DFT results

r²SCAN predicts that BaSiN2 (Cmce) (at 600 K) has a phonon frequency below which 50% of the heat is carried for a grain size of 100 nm of 123 cm-1 and a phonon frequency below which 90% of the heat is carried for a grain size of 100 nm of 565 cm-1.